Computed values

Compound; Symmetry; Functional; Screened Coulomb interaction parameter μ
Ba2NiRh intermetallic; R3m, #160; a calculation of the electrons' pair interaction (RPA screening on LDA's bands); 0.36